crystal & space group & method & result \\
\hline
Zn$_3$Cd$_3$TeS$_3$Se$_2$ & Cm, #8 & DFT-PBEsol & volume of the unit cell (Z = 2) 583.7 Å³ \\
C$_2$Si & Imm2, #44 & DFT (r2SCAN) & volume of the unit cell 105.1 Å³; number of atoms in the cell 12 \\
magnesium telluride (MgTe) & P6$_3$/mmc, #194 & r²SCAN+rVV10 & volume of the unit cell 125.8 Å³; number of atoms in the cell 4; volume per atom 31.44 Å³ \\
AuInNa$_6$S$_4$ & R$\bar{3}$, #148 & DFT-PBEsol & volume of the unit cell (hexagonal axes) 886.6 Å³; number of formula units Z 3; volume per atom 24.63 Å³ \\
zircon-type hafnium silicate & - & DFT-PBE & volume of the unit cell (24 atoms) 263.3 Å³ \\
Mg$_2$AuPt & R$\bar{3}$m, #166 & DFT (r2SCAN) & volume of the unit cell (hexagonal axes, 12 atoms) 205.0 Å³ \\
SnZrBa$_2$O$_6$ & P4/mmm, #123 & MACE-MPA-0 (machine-learned potential) & volume of the unit cell 150.5 Å³; number of formula units Z 1 \\
Co$_2$MgNaF$_8$ & Cmmm, #65 & r²SCAN+U & volume of the unit cell 279.6 Å³; number of formula units Z 2; volume per atom 11.65 Å³ \\
GaTlSeTe & P$\bar{6}$m2, #187 & r²SCAN+D3(BJ) & volume of the unit cell 242.5 Å³; number of formula units Z 2 \\
Pt2Si & I4/mmm & TPSS & volume of the unit cell (Z = 2) 93.18 Å³ \\
CaAs & P-62m & DFT-PBEsol & volume of the unit cell 307.8 Å³; number of formula units Z 6 \\
Lu$_2$CaO$_4$ & Cmcm, #63 & DFT (r2SCAN) & volume of the unit cell (Z = 4) 373.0 Å³; volume per atom 13.32 Å³ \\